Computed values

| compound | symmetry | case | method | remark | result |
|---|---|---|---|---|---|
| CaYSe2 | R-3m | (0001) in-plane biaxial strain of +3% | PBEsol | - | density of states within about 0.2 eV of the Fermi level 0.400 states/eV per atom; mean Fermi velocity 5.931 10⁵ m/s; energy relative to the unstrained cell 13.31 meV/atom; mean in-plane stress, positive in tension 2.999 GPa |
| HfTi3Bi | C2/m | - | r²SCAN | - | states at the Fermi level per eV per atom of its element (Hf 5d) 0.46; states at the Fermi level per eV per atom of its element (Ti 3d) 0.55; states at the Fermi level per eV per atom of its element (Bi 6s) 0.012; states at the Fermi level per eV per atom of its element (Bi 6p) 0.10 |
| Ti5MoN6 | C2/m | - | PBEsol, harmonic | - | lowest optical phonon at Γ (negative if imaginary) by PBEsol -45 cm⁻¹; highest phonon at Γ without the LO shift by PBEsol 623 cm⁻¹; lowest phonon among the waves that double the cell (negative if imaginary) by PBEsol -48 cm⁻¹; most imaginary phonon (negative, or 0 if there is none) by PBEsol -48 cm⁻¹; top of the phonon spectrum by PBEsol 628 cm⁻¹ |
| RbTl2UBr8 | P2/m | - | r2SCAN+rVV10 | - | sizes of spin moments (with spin-orbit coupling, U) 1.11 μB |
| LaScO3/AgTaxNb1−xO3 (x = 0.5) heterojunction, strained to PbTiO3 (001) | - | - | a dielectric-dependent hybrid with spin–orbit coupling | - | hole barrier from the first layer into the second -0.635 eV; computed first layer's gap 6.212 eV; computed second layer's gap 2.760 eV |
| Mo2NCl7 | P-1 | - | r2SCAN+U+rVV10 | - | electron mass (at 19° from the normal to the ac plane) 3.0 m_e; electron mass (at 19° from c) 15 m_e; electron mass (at 17° from the normal to the bc plane) 50 m_e |
| CuCd2GaS4 | Cm | - | r²SCAN | - | lattice thermal conductivity in its best direction at 300 K by the Boltzmann equation in r2SCAN 3.08 W/(m K) |
| HfO2 with a largely disordered NiPb metal gate, with 7 interfacial O atoms per nm² | - | - | r²SCAN | a learned potential made the glass; this method failed its lab check | effective work function 4.975 eV |